DFT results

Crystal & Symmetry & System & Theory & Result \\
\hline
rhombohedral CuNi$_{2}$GeO$_{6}$ & R3 & - & r²SCAN+U & incompressibility 209 GPa \\
Na4CoTeO6 & P2/c & - & r²SCAN+U & √⟨u²⟩ per Cartesian component for Na at 0 K 0.063 Å; √⟨u²⟩ per Cartesian component for Co at 0 K 0.041 Å; √⟨u²⟩ per Cartesian component for Te at 0 K 0.029 Å; √⟨u²⟩ per Cartesian component for O at 0 K 0.054 Å \\
Sr2PdSn2O8 & C2/m & at 300 K & r2SCAN & lattice thermal conductivity (k$_{L}$) 10 W m⁻¹ K⁻¹; k$_{L}$ (no isotope scattering) 10 W m⁻¹ K⁻¹; lattice thermal conductivity at a crystallite size of 100 nm 5.5 W m⁻¹ K⁻¹; thermal diffusivity due to phonons 4.7 mm²/s; isochoric heat capacity Cv 2.22 MJ/(m³ K); heat-capacity-weighted anharmonic phonon linewidth as a percentage of frequency 1.1 \\
tetragonal La$_{2}$NiGa$_{7}$ & P$\bar{4}$m2 & - & r2SCAN & absolute value of the nuclear quadrupole coupling constant of nickel 4.94 MHz; highest zero-field quadrupole resonance frequency of the Ni nuclei 2.47 MHz \\